Simulation summary

r²SCAN+rVV10 predicts that BaCaAs [No. 139] has a real part ε1 of the complex permittivity for 633 nm light of 8.3 and an imaginary permittivity ε″ at 633 nm of 4.1. DFT-r2SCAN gives TaCoRh [No. 194] a real part ε1 of the complex permittivity for 633 nm light of 8.5 and an imaginary permittivity ε″ at 633 nm of 31. DFT-r2SCAN predicts that SrPdAuZn [No. 160] has a real part ε1 of the complex permittivity for 633 nm light of -8.9 and an imaginary permittivity ε″ at 633 nm of 6.1. DFT-r2SCAN predicts that Pd2Au3Ga2 [No. 12] has a real part ε1 of the complex permittivity for 633 nm light of -7.4 and an imaginary permittivity ε″ at 633 nm of 10. r²SCAN+rVV10 gives Sc5SiTe5 [No. 12] a real part ε1 of the complex permittivity for 633 nm light of 10 and an imaginary permittivity ε″ at 633 nm of 10. DFT-r2SCAN gives TbOsGa3 [No. 221] a real part ε1 of the complex permittivity for 633 nm light of 7.9 and an imaginary permittivity ε″ at 633 nm of 22. DFT-r2SCAN predicts that Ba3Ir2Ga3 [No. 63] has a real part ε1 of the complex permittivity for 633 nm light of -1.3 and an imaginary permittivity ε″ at 633 nm of 17. DFT-r2SCAN gives HfTaCo [Ima2] a real part ε1 of the complex permittivity for 633 nm light of -3.1 and an imaginary permittivity ε″ at 633 nm of 27. DFT-r2SCAN predicts that BaPd6Sn4 [No. 187] has a real part ε1 of the complex permittivity for 633 nm light of -2.3 and an imaginary permittivity ε″ at 633 nm of 12. DFT-r2SCAN gives SrRh2GeP [I4mm] a real part ε1 of the complex permittivity for 633 nm light of 0.25 and an imaginary permittivity ε″ at 633 nm of 16. DFT-r2SCAN gives MgVB4 [No. 191] a real part ε1 of the complex permittivity for 633 nm light of 0.93 and an imaginary permittivity ε″ at 633 nm of 13. DFT-r2SCAN gives NdPt [No. 62] a real part ε1 of the complex permittivity for 633 nm light of 5.7 and an imaginary permittivity ε″ at 633 nm of 13.